Computed values

Within r²SCAN, MgCd2CoO4 [Cm] is found to have a net magnetic moment per f.u. of 0.00 Bohr magnetons.
Within r²SCAN+U, the strontium calcium nickel fluoride SrCaNiF₆ [P3̄1c] is found to have a net magnetic moment per f.u. of 2.00 Bohr magnetons.
the La-Fe-Sn compound LaFe₂Sn₂ [I4/mmm] was studied in GGA-PBEsol (remark: another spin order may be lower), where its net magnetic moment per f.u. equals 4.96 Bohr magnetons.
Within r²SCAN+rVV10, the Mn-Ni-Be compound MnNiBe₂ [P4/mmm] is found to have a net magnetic moment per f.u. of 0.00 Bohr magnetons.
Within r²SCAN+rVV10, the silver indium arsenide Ag₂InAs [P2₁] is found to have a net magnetic moment per f.u. of 0.00 Bohr magnetons.
Within HSE06, Bi₆O₆TeBr₄ [I4/mmm] is found to have a net magnetic moment per f.u. of 0.00 Bohr magnetons.
Within LC-ωPBE, RbCrS₂O₈ [P3̄] is found to have a net magnetic moment per f.u. of 3.0 Bohr magnetons.
the Ca-Pt compound Ca₄Pt₃ [P4/mmm] was studied in GGA-PBEsol, where its net magnetic moment per f.u. equals 0.00 Bohr magnetons.
the chromium gallium carbide Cr₃GaC [Cmcm] was studied in BEEF-vdW, where its net magnetic moment per f.u. equals 0.00 Bohr magnetons.
α-CaSiN₂ was studied in r²SCAN, where its net magnetic moment per f.u. equals 0.00 Bohr magnetons.
the titanium niobium carbide Ti₅NbC₃ [C2/m] was studied in r²SCAN, where its net magnetic moment per f.u. equals 0.00 Bohr magnetons.
Within r²SCAN0, LiCa3OsO6 [R-3c] (remark: in its own antiferromagnetic order) is found to have a net magnetic moment per f.u. of 0.00 Bohr magnetons.
Within HSE12s, Fe6Pt3PdNi2 [P4/mmm] (remark: another spin order may be lower) is found to have a net magnetic moment per f.u. of 23.26 Bohr magnetons.
the Sm-Pt-Al compound SmPt₄Al₆ [P6̄m2] was studied in MS2 (remark: 4f moments left out), where its net magnetic moment per f.u. equals 0.00 Bohr magnetons.
Within GGA-PBEsol, the Fe-Ni compound Fe₂Ni₅ [C2/c] is found to have a net magnetic moment per f.u. of 8.41 Bohr magnetons.
the nickel ruthenium phosphide NiRuP [P6̄2m] was studied in r²SCAN, where its net magnetic moment per f.u. equals 0.82 Bohr magnetons.